compound & space group & case & functional & remark & surface energy [J m⁻²] \\
\hline
rhombohedral V$_{4}$Mo & R$\bar{3}$m, #166 & (0001) facet, 17.4 Å film & DFT (LDA) & doubtful: it includes the strain energy of another functional's geometry & 3.27 \\
ScNb3O9 & P21/m & (11-2) surface & DFT-r2SCAN & - & 0.65 \\
rhombohedral ordered Hg$_{0.5}$Cd$_{0.5}$Te & R3m, #160 & (01$\bar{1}$8) facet & r²SCAN+rVV10 & - & 0.32 \\
ZrCuSiAs-type LaMnAsO & - & (001) facet & DFT-r2SCAN & may be polar & 1.48 \\
Ca2Rh6B & Fm-3m & (111) surface, 14.0 Å film & PET-OMAD-S (machine-learned potential) & - & 1.53 \\
La2NiAgZn & P21/m & (001) surface, ending in LaAg over Zn & DFT-r2SCAN & - & 0.74 \\
cubic TaW$_{2}$Mo & Fm$\bar{3}$m, #225 & (110) facet, 9.0 Å film & EAM (force field) & - & 2.33 \\
rhombohedral Ba$_{3}$Ir$_{2}$O$_{9}$ & R$\bar{3}$c, #167 & (11$\bar{2}$6) facet & DFT-r2SCAN & - & 0.67 \\
tetragonal VCoPtPd & I$\bar{4}$m2, #119 & (100) facet, 3.7 Å film & DFT-PBEsol & doubtful & 2.48 \\
orthorhombic cesium peroxide & Cmce, #64 & (110) facet, 8.0 Å film & DFT-HSE06 & - & 0.19 \\
D019 Co$_{3}$Pt & - & (0001) facet, 6.1 Å film & DFT-PBEsol & - & 2.34 \\
tetragonal MnGaSn & I4/mmm, #139 & (110) facet, top layer a half layer of Mn, then GaSn & DFT-r2SCAN & - & 0.99 \\
tetragonal Pd$_{4}$Cu$_{3}$Al$_{2}$ & I4/mmm, #139 & (107) facet & DFT-PBEsol & - & 1.73 \\
orthorhombic holmium nickelate & - & (121) facet & DFT-r2SCAN & - & 1.51 \\
orthorhombic CaAg$_{10}$Al$_{2}$ & Fmmm, #69 & (101) facet & DFT-r2SCAN & - & 0.99 \\
trigonal Ti$_{6}$ON & P$\bar{3}$1c, #163 & (2$\bar{1}$$\bar{1}$2) facet & DFT-r2SCAN & - & 2.17 \\